| compound | space group | measured | functional | effective mass of holes in the a–b plane [m0] | m*$_{h}$,∥c [m0] |
|---|---|---|---|---|---|
| CsSrGaF6 | P312 | - | r²SCAN | 11 | 7.4 |
| skutterudite Co$_{2}$Ge$_{3}$S$_{3}$ | - | - | r²SCAN | 0.31 | 0.28 |
| As$_{3}$Ba$_{8}$Cl$_{4}$Rh | R$\bar{3}$m | - | r2SCAN+rVV10 | 3.6 | 7.3 |
| InP | P4$_{2}$/mnm | InP (F-43m): hole mass 0.56 m_e (300 K); InP (sphalerite, F-43m): hole mass 0.4 m_e | r2SCAN+rVV10 | 0.62 | 0.98 |